According to r2SCAN with HSE06 band edges, a Zn(Ag) center in kesterite Ag2ZnSiSe4 (Wyckoff position 2a at (0, 0, 0), chemical potentials most favourable to the defect) has a formation energy for EF in the middle of the band gap of 0.49 eV.
According to DFT (r2SCAN), TaPd6Au5 (space group Cmmm) has an absorption cross section per unit volume of a small sphere in water from 400 to 700 nm of 12 μm²/μm³ and an absorption cross section per unit volume of a small sphere in water from 700 to 1350 nm of 3.9 μm²/μm³.
According to hybrid DFT (HSE06), Pt7Ni (space group #225) has a largest atomic spin magnetic moment of 1.294 Bohr magnetons, a Poisson's ratio νH in the Hill approximation of 0.364, a polycrystalline longitudinal sound velocity of 4.415 km/s, a vt (polycrystal) of 2.040 km/s and a Debye temperature from elastic constants of 278.7 K.
At the GW (G0W0@r2SCAN) level, RhAsS (space group Pca21) shows a quasi-particle pole strength at the valence band top of 0.78 and a Z_CBM of 0.76.
According to DFT (r2SCAN), TiV3Al2C2 (space group #156) has a shortest V–C distance of 2.01 angstrom, a shortest Ti–C distance of 2.08 angstrom and a shortest V–Al distance of 2.73 angstrom.
At the DFT (r2SCAN) level, YZn2Ga (space group #38) shows an atomic volume of 18.2 A^3/atom.
At the r2SCAN + spin-orbit coupling level, holes in CsSmS2 (space group R-3m) shows a Seebeck coefficient α for a doping density of 1e+18/cm³ at 600 K of 680 μV/K, a Seebeck coefficient α for a doping density of 1e+19/cm³ at 600 K of 483 μV/K, a Seebeck coefficient α for a doping density of 1e+20/cm³ at 600 K of 295 μV/K and a Seebeck coefficient α for a doping density of 1e+21/cm³ at 600 K of 153 μV/K.
At the hybrid DFT (HSE06) level, CoRuSe4 (space group P21/c) shows a calculated bandgap Eg for a single spin orientation of 1.46 eV.
According to Boltzmann equation in r2SCAN+rVV10, with Hg's mass set to 111.3, ordered Mg0.5Hg0.5Te (space group #122) (temperature: 300, mass of: Hg, mass: 111.3) has a relative coherence contribution to the lattice thermal conductivity at 300 K (BTE, r2SCAN, one element's mass changed) of 9.56 %, a relative weight of four-phonon processes in the scattering of heat-conducting phonons at 300 K after changing the mass of one atomic species (r2SCAN Boltzmann transport) of 36.5 %, a phonon mean free path at 50% cumulative lattice thermal conductivity at 300 K (BTE, r2SCAN, one element's mass changed) of 29.3 nm, a r2SCAN phonon thermal conductivity in the a direction at 300 K from Boltzmann transport theory with one element's mass artificially altered of 0.98 W/m-K, a κl,b (300 K, BTE, r2SCAN, mass substitution on one element) of 0.98 W/m-K and a c-axis lattice thermal conductivity at 300 K from the Boltzmann transport equation in r2SCAN with the atomic mass of one element altered of 0.96 W/m-K.
According to r2SCAN+D3(BJ), AlB2-type BaGa2 has a density of electronic states g(E) within roughly 0.4 eV on either side of the Fermi level of 0.537 states/eV per atom.
According to DFT (r2SCAN), Ca2Ag4Zn3Ga (space group #115) has a 450 nm reflectance of 76 %, a 550 nm reflectance of 83 %, a 633 nm reflectance of 84 % and a 650 nm reflectance of 84 %.
According to DFT (r2SCAN), KGdS2 (space group #166) has a density of 4.08 g/cm3, a signed distance to the hull of all other phases (positive above) of -201 meV per atom and a cohesive energy per atom of 4.84 eV/atom.
At the r2SCAN with HSE06 band edges level, K on Ba's site in Ba2SrO3 (space group Immm) (remark: further charges may be stable) shows an unpaired-spin count for q = 0 of 1 and an unpaired-spin count for q = -1 of 0.00.
According to DFT (r2SCAN), Li6MgF8 (space group Fm-3m) has an atomic volume of 8.9 A^3/atom.
According to DFT (r2SCAN), VNiAs (space group #62) has an electric field gradient Vzz at V of -1.50 ×10²¹ V/m², a ηQ(V) of 0.49, a V quadrupolar coupling magnitude of 1.88 MHz, a highest ν_NQR(V) of 0.394 MHz, an electric field gradient Vzz at Ni of 1.41 ×10²¹ V/m² and a ηQ(Ni) of 0.55.
According to MACE-MPA-0+D3(BJ) (machine-learned potential), Li2Sc2SiS6 (space group Cc) (remark: doubtful: it relaxed to a cell whose proportions differ from the given one's by over 8%) has a K0 of 37 GPa.